RbIrF6 (R-3m) | r2SCAN + spin-orbit coupling (remark: may be wrong, to judge by measurements) | anisotropy constant K: -45.9 MJ/m³ | magnetocrystalline anisotropy energy: -37 meV per magnetic atom
EuSi2 on Si(001) | r2SCAN | interfacial energy: 1.22 J m-2
SrNa<sub>2</sub>Se<sub>2</sub> (P-3m1) | LDA (VWN) | hole effective mass (harmonic mean over directions): 1.264 m_0
PaK<sub>2</sub>F<sub>7</sub> (C2/c) | r2SCAN | average second-order on-site IFC of K atoms: 39 N/m | average second-order on-site IFC of Pa atoms: 507 N/m | average second-order on-site IFC of F atoms: 98 N/m
CuNi<sub>14</sub>Mo (P4/mmm) | r2SCAN + spin-orbit coupling | orbital contribution to the Mo magnetic moment with spins oriented along the c axis: 0.000 μ_B | orbital contribution to the Cu magnetic moment with spins oriented along the c axis: -0.001 μ_B | Mo orbital magnetic moment (spin quantization axis along a): -0.003 μ_B | Cu orbital magnetic moment (spin quantization axis along a): 0.003 μ_B
PtSc<sub>2</sub>B<sub>6</sub> (Pbam) | r2SCAN | Fermi-level DOS projected onto Sc 3d orbitals (per eV per Sc atom): 0.40 | Fermi-level DOS projected onto Pt 5d orbitals (per eV per Pt atom): 0.52 | Fermi-level DOS projected onto B 2p orbitals (per eV per B atom): 0.15
AlAuMg (P-62m) | r2SCAN | D(E<sub>F</sub>): 0.37 per eV per atom
Pd<sub>2</sub>Mn<sub>3</sub>Te<sub>8</sub> (C2/m) | r2SCAN+rVV10 | Fermi-level DOS projected onto Mn 3d orbitals (per eV per Mn atom): 0.30 | Fermi-level DOS projected onto Pd 4d orbitals (per eV per Pd atom): 0.44 | Fermi-level DOS projected onto Te 5s orbitals (per eV per Te atom): 0.022 | Fermi-level DOS projected onto Te 5p orbitals (per eV per Te atom): 0.52
Sn<sub>3</sub>Ga<sub>2</sub>Sm<sub>3</sub> (Cmcm) | r2SCAN with the coupling to phonons | r2SCAN Sommerfeld coefficient: 6.79 mJ/(mol K²)
Fe<sub>2</sub>ThSi<sub>2</sub> (I4/mmm) | r2SCAN | real part of the dielectric function at 633 nm: 1.9 | imaginary part of the dielectric function at 633 nm: 18
Mn<sub>2</sub>Rb<sub>3</sub>Cl<sub>2</sub>F<sub>5</sub> (I4/mmm) | HSE06 | calculated minimum direct band gap: 5.72 eV
Pt<sub>2</sub>Ca<sub>2</sub>Si (Fdd2) | r2SCAN | real part of the dielectric function at 633 nm: -2.5 | imaginary part of the dielectric function at 633 nm: 13
RbAuF4 (I4/mcm), holes | HSE06 + spin-orbit coupling (remark: The holes are so heavy that they may hop rather than move in bands, which the calculation assumes) | peak τ-scaled power factor σS²/τ at 300 K: 11 ×10¹⁰ W/(m K² s) | peak τ-scaled power factor σS²/τ at 600 K: 8.3 ×10¹⁰ W/(m K² s) | peak τ-scaled power factor σS²/τ at 900 K: 6.1 ×10¹⁰ W/(m K² s)
GdZnAl (P63/mmc) | r2SCAN | ε<sub>2</sub>^inter(0.5 eV): 9.5 | ε<sub>2</sub>^inter(0.75 eV): 15 | ε<sub>2</sub>^inter(1 eV): 22 | ε<sub>2</sub>^inter(1.25 eV): 23 | ε<sub>2</sub>^inter(1.5 eV): 21 | ε<sub>2</sub>^inter(2 eV): 15
Na2CdO2 (P21/c) | r2SCAN | ΔE<sub>hull</sub>: 37 meV atom⁻¹ | cohesive energy per atom: 3.09 eV atom⁻¹ | crystal density: 4.17 g/cm3
Fe<sub>3</sub>VSc<sub>2</sub> (P6<sub>3</sub>/mmc) | r2SCAN | bulk modulus B: 98 GPa
Zn<sub>2</sub>Ag<sub>4</sub>Zr<sub>3</sub> (I4/mmm) | r2SCAN | heat of formation: -0.07 eV atom⁻¹
Pa3Ni4Si4 (Immm) | r2SCAN | mean imaginary dielectric constant ε₂ due to interband transitions at wavelengths of 800 to 2500 nm: 34
MgSr<sub>4</sub>AsP<sub>7</sub> (Cm) | r2SCAN | static ε<sub>r</sub>: 16.1
CoSrLiF<sub>6</sub> (P2<sub>1</sub>/c) | r2SCAN+U | first-order pressure coefficient of the electronic gap: -20.8 meV/GPa | calculated bandgap volume deformation potential α<sub>V</sub>: 1.18 eV | calculated hydrostatic deformation potential of the lowest direct gap (dE/d ln V): 1.18 eV | d ln M/d ln V: 0.01 | bulk modulus: 56.5 GPa
Ce<sub>2</sub>SiO<sub>4</sub>Te (Pbcm) | HSE06 | maximum magnitude of the atomic-sphere moment μ(Ce): 0.96 μ_B
Zr8ON2 (C2/m), neutral O vacancy, O-rich | r2SCAN | unrelaxed formation energy E<sub>f</sub>: 6.56 eV | total moment difference (final − initial): 0.0 μ_B
Fe3SnGe (R-3m) | r2SCAN | ε<sub>2</sub>^inter(0.5 eV): 41 | ε<sub>2</sub>^inter(0.75 eV): 46 | ε<sub>2</sub>^inter(1 eV): 47 | ε<sub>2</sub>^inter(1.25 eV): 34 | ε<sub>2</sub>^inter(1.5 eV): 30 | ε<sub>2</sub>^inter(2 eV): 20
Na2Ag2Br3I (P4/mmm) | PET-OMAD-S (machine-learned potential) | bulk modulus B: 33 GPa
Au (111) (Fm-3m) on top of RbErS<sub>2</sub> (0001) (R-3m), coincidence cell 2 | r2SCAN+rVV10 (remark: this method failed a lab check: work of separation) | W<sub>sep</sub>: 0.449 J m-2
Sn<sub>2</sub>Sr (P-3m1) | r2SCAN | calculated band gap E<sub>g</sub>: 0.00 eV
In on AlGaSb2(110) | r2SCAN with HSE06 band edges (remark: this method failed a lab check: a barrier's change between two contacts on one III–V crystal; this method failed a lab check: a barrier's change between two nitrides or other such compounds on Si or Ge) | φ<sub>Bn</sub>: 0.624 eV | φ<sub>Bp</sub>: 0.224 eV
Hf3VFe8 (R3m) | r2SCAN | bulk modulus B: 151 GPa
Hf<sub>4</sub>Bi<sub>2</sub>N<sub>3</sub> (P-3m1) | r2SCAN | magnetization M: 0.00 Bohr magnetons per atom
tetragonal CsN3 (I4/mcm), electrons | HSE06 + spin-orbit coupling | S at carrier concentration 1e+18 cm⁻³ and T = 300 K: -596 μV/K | S at carrier concentration 1e+19 cm⁻³ and T = 300 K: -399 μV/K | S at carrier concentration 1e+20 cm⁻³ and T = 300 K: -216 μV/K | S at carrier concentration 1e+21 cm⁻³ and T = 300 K: -73 μV/K
CeZnN2 (R-3m) | r2SCAN | atomic volume: 17.0 Å³/atom
Ga<sub>2</sub>AuCuHf<sub>2</sub> (P3m1) | r2SCAN (remark: metallic, and in good metals electrons carry most of the heat) | bulk-to-shear modulus ratio: 1.83 | longitudinal acoustic velocity: 4.47 km/s | v<sub>t</sub>: 2.51 km/s | v<sub>m</sub>: 2.80 km/s | T<sub>D</sub>: 323 K | minimal lattice thermal conductivity (k<sub>min</sub>): 0.79 W m-1 K-1